{"compound": "NaAgCaPbCl6", "space_group": "R3", "method": "PET-OMat-S (machine-learned potential)", "bulk modulus [GPa]": 26}
{"compound": "PtTe5", "space_group": "P2/m", "method": "DFT (r2SCAN)", "bulk modulus [GPa]": 35}
{"compound": "Cs2AgBr", "space_group": "R3m, rhombohedral", "method": "MACE-MPA-0 (machine-learned potential)", "bulk modulus [GPa]": 7}
{"compound": "Al2Te5", "space_group": "C2/m, monoclinic", "method": "r2SCAN+rVV10", "bulk modulus [GPa]": 20}
{"compound": "Mg2NiCd", "space_group": "Fm-3m, cubic", "method": "DFT (r2SCAN)", "bulk modulus [GPa]": 72}
{"compound": "Zr3O3N2", "space_group": "Cmcm, orthorhombic", "method": "r2SCAN+rVV10", "bulk modulus [GPa]": 182}
{"compound": "ScCoC2", "space_group": "P4/nmm, tetragonal", "method": "DFT (r2SCAN)", "bulk modulus [GPa]": 216}
{"compound": "CuSiO3·H2O", "space_group": "R-3, rhombohedral", "method": "r2SCAN+D4", "bulk modulus [GPa]": 100}
{"compound": "hexagonal MnSb", "method": "DFT (r2SCAN)", "bulk modulus [GPa]": 55}
{"compound": "Mg6HfO8", "space_group": "Fm-3m, cubic", "method": "DFT (PBEsol)", "bulk modulus [GPa]": 131}
{"compound": "Zr3Cu2AuAl3", "space_group": "P-62m, hexagonal", "method": "DFT (r2SCAN)", "bulk modulus [GPa]": 135}
{"compound": "SrSiS3", "space_group": "C2/m, monoclinic", "method": "DFT (r2SCAN)", "bulk modulus [GPa]": 37}
{"compound": "CaNiCu", "space_group": "Imma, orthorhombic", "method": "DFT (r2SCAN)", "bulk modulus [GPa]": 88}
{"compound": "Cd(OH)Cl", "space_group": "P63mc, hexagonal", "method": "r2SCAN+rVV10", "bulk modulus [GPa]": 51}
{"compound": "La3ScNi3Pt", "space_group": "Pmm2, orthorhombic", "method": "DFT (r2SCAN)", "bulk modulus [GPa]": 63}
{"compound": "Y2PdAs2", "space_group": "P63mc, hexagonal", "method": "DFT (r2SCAN)", "bulk modulus [GPa]": 94}